{"compound": "β-MoB", "method": "optB88-vdW", "conventional cell volume (8 atoms) [Å³]": 84.08}
{"compound": "CdAlSiAs3", "space_group": "C2221", "method": "HSEsol", "conventional cell volume [Å³]": 551.8, "number of atoms in the cell": 24}
{"compound": "antiperovskite Mn3GaC", "space_group": "Pm-3m", "method": "PBE", "conventional cell volume [Å³]": 55.63, "number of formula units Z": 1}
{"compound": "Zr4Ti4Cu3Ag", "space_group": "I4mm", "method": "PET-OMat-S (machine-learned potential)", "conventional cell volume [Å³]": 431.7, "number of atoms in the cell": 24}
{"compound": "URuGa2", "space_group": "Cmcm", "method": "r²SCAN", "conventional cell volume [Å³]": 287.8, "number of formula units Z": 4}
{"compound": "RuGe", "space_group": "Pm-3m", "method": "SevenNet-0 (machine-learned potential)", "conventional cell volume [Å³]": 28.69, "number of formula units Z": 1, "volume per atom [Å³]": 14.34}
{"compound": "CaY4GaS4", "space_group": "I4/m", "method": "r²SCAN", "conventional cell volume [Å³]": 451.8, "number of formula units Z": 2, "volume per atom [Å³]": 22.59}
{"compound": "MgZnS2", "space_group": "P3m1", "method": "LDA", "conventional cell volume [Å³]": 82.63, "number of atoms in the cell": 4}
{"compound": "Mg2PBr", "space_group": "R-3m", "method": "r²SCAN", "conventional cell volume (hexagonal axes, 12 atoms) [Å³]": 258.7, "volume per atom [Å³]": 21.56}
{"compound": "CsCl-type TaMo", "method": "r²SCAN", "conventional cell volume [Å³]": 33.35, "number of formula units Z": 1, "volume per atom [Å³]": 16.67}
{"compound": "Ir2O3F", "space_group": "Amm2", "method": "r²SCAN", "conventional cell volume (12 atoms) [Å³]": 133.9, "volume per atom [Å³]": 11.16}
{"compound": "Ba2Te2SeS3", "space_group": "Fmm2", "method": "HSE06", "conventional cell volume (32 atoms) [Å³]": 935.1}
{"compound": "Nb2VSiN", "space_group": "Cmcm", "method": "r²SCAN", "conventional cell volume [Å³]": 265.8, "number of formula units Z": 4}
{"compound": "PtS2", "space_group": "P-3m1", "method": "MACE-MPA-0+D3(BJ) (machine-learned potential)", "remark": "doubtful: it relaxed to a cell whose proportions differ from the given one's by over 8%", "conventional cell volume [Å³]": 54.80, "number of formula units Z": 1}
{"compound": "AlAs", "space_group": "Cmcm", "method": "PET-OMAD-S (machine-learned potential)", "conventional cell volume (Z = 4) [Å³]": 143.3}
{"compound": "antiperovskite Ca3NBi", "space_group": "Pm-3m", "method": "LDA", "conventional cell volume (5 atoms) [Å³]": 109.9, "volume per atom [Å³]": 21.98}
{"compound": "Ga4NP2As", "space_group": "I-42m", "method": "r²SCAN", "conventional cell volume (Z = 2) [Å³]": 289.8, "volume per atom [Å³]": 18.11}
{"compound": "CdZnSe2", "space_group": "P3m1", "method": "PET-OMat-S+D3(BJ) (machine-learned potential)", "conventional cell volume [Å³]": 204.9, "number of formula units Z": 2}
{"compound": "GeSi4", "space_group": "I-4m2", "method": "PET-OMAD-S (machine-learned potential)", "conventional cell volume [Å³]": 409.7, "number of formula units Z": 4}
{"compound": "HgPbSeTe", "space_group": "R3m", "method": "r²SCAN", "conventional cell volume (hexagonal axes) [Å³]": 447.7, "number of atoms in the cell": 12}
{"compound": "Ti", "space_group": "Cmcm", "method": "PBEsol", "conventional cell volume (4 atoms) [Å³]": 66.52, "volume per atom [Å³]": 16.63}
{"compound": "HfZrMoAu", "space_group": "F-43m", "method": "HSE06", "conventional cell volume [Å³]": 300.3, "number of atoms in the cell": 16, "volume per atom [Å³]": 18.77}
{"compound": "TiSSe", "space_group": "R3m", "method": "LDA", "conventional cell volume (hexagonal axes) [Å³]": 169.5, "number of atoms in the cell": 9}
{"compound": "AuSn8W7O32", "space_group": "P1", "method": "r²SCAN", "conventional cell volume (Z = 1) [Å³]": 660.5, "volume per atom [Å³]": 13.76}
{"compound": "Cd5CuO6", "space_group": "P31m", "method": "r²SCAN", "conventional cell volume [Å³]": 185.5, "number of atoms in the cell": 12}
{"compound": "anatase-type SnO2", "space_group": "I41/amd", "method": "PBE", "conventional cell volume (Z = 4) [Å³]": 175.7}
{"compound": "Co", "space_group": "Pm-3n", "method": "r2SCAN-L", "conventional cell volume (8 atoms) [Å³]": 87.11}
{"compound": "RbLiS", "space_group": "P-6m2", "method": "r²SCAN", "conventional cell volume (3 atoms) [Å³]": 75.23}
{"compound": "Ba2SrIn3Sn3H3", "space_group": "R3", "method": "HSE06", "conventional cell volume (hexagonal axes, Z = 3) [Å³]": 940.0, "volume per atom [Å³]": 26.11}
{"compound": "K2CoS2", "space_group": "Ibam", "method": "r²SCAN", "conventional cell volume [Å³]": 512.6, "number of formula units Z": 4}
{"compound": "VMo3Ru4", "space_group": "P-6m2", "method": "MACE-MPA-0 (machine-learned potential)", "conventional cell volume [Å³]": 116.5, "number of atoms in the cell": 8, "volume per atom [Å³]": 14.56}
{"compound": "alpha-AgF2", "space_group": "Pbca", "method": "r²SCAN", "conventional cell volume (Z = 4) [Å³]": 167.3}